Calculated properties

Crystal, Space group, Method, Remark, Net moment [μB/formula unit]
Rh9RuFe2, P4/mmm, r2SCAN, -, 0.00
NiPdCoMn, Pmmm, PBEsol, another spin order may be lower, 5.48
barium manganese arsenide, I4/mmm, r2SCAN, -, 0.00
MnKCsCl4Br2, I-4m2, PBEsol, another spin order may be lower, 3.00
MnNa2O3, C2/m, r2SCAN, -, 0.00
Fe4Zn, I4/m, r2SCAN, -, 10.64
Cr2BeO7, P4_2/m, r²SCAN+U, -, 0.00
Hf4N3, R3m, r2SCAN, -, 0.68
Ca2SrBaF8, I4/mmm, r2SCAN, -, 0.00
Ga13TlTe20, R3, r²SCAN+rVV10, -, 0.00
IrPdCoO6, P-31c, r²SCAN+U, -, 0.01
PtNiCo4, Amm2, r2SCAN, -, 8.46
MoSn11Sr4O16, P1, r²SCANh, the magnetic order is undecided, 0.00
K4RbCl5, C2/m, r²SCAN+rVV10, -, 0.00
Ti3MgO4, Cm, r²SCAN+U, the magnetic order is undecided, 0.4
CuTlO, I4/mmm, r²SCAN+U, -, 0.00